* NaLi₃(NH₂)₄ in No. 82: r2SCAN highest phonon frequency 3489 cm-1, mean phonon frequency 974 cm-1, Debye temperature of the mean phonon frequency 1868 K, widest phonon gap 1812 cm-1, zero point energy 181.1 meV/atom, isochoric specific heat at 298 K 2.13 J/(g K)
* CuFeCrO₄ in No. 91: r2SCAN+U other spins edge below the valence band top 0.11 eV, other spins edge above the conduction band bottom 0.70 eV
* DyNiBi in F-43m: r2SCAN density 10.76 g/cm³, energy above competing phases -29 meV/atom
* InBi4Se7 in P-3m1, -1% biaxial strain in the (0001) plane: r2SCAN-L (remark: doubtful: the average over energy may be far from the value at the Fermi level itself, and can even change the other way) density of states within about 0.4 eV of the Fermi level 0.234 states/eV per atom
* Y₃Pd₂₀P₆ in No. 225: r2SCAN electron phonon coupling lambda 0.52, three lowest branches share of lambda 15 %, superconducting temperature 0.98 K, superconducting temperature anisotropic 1.0 K, superconducting temperature by McMillan's formula 1.2 K, superconducting temperature by Allen and Dynes formula 1.2 K
* Bi₂Mg₄O₉ in No. 165, nitrogen substituting for oxygen, site 6f at 0.3 0 0.25: r2SCAN with HSE06 band edges emission width at 300 K (hole capture at charge -1) 0.57 eV
* Y6RhBi2 in P-62m: r2SCAN+rVV10 magnetisation 0.16 T, spin polarisation at Fermi level 13 %
* CaBi₂O₄ in No. 62: r2SCAN field gradient Vzz (Ca) -2.78 ×10²¹ V/m², field gradient's asymmetry (Ca) 0.95, quadrupole coupling size (Ca) 2.74 MHz, highest NQR line (Ca) 0.531 MHz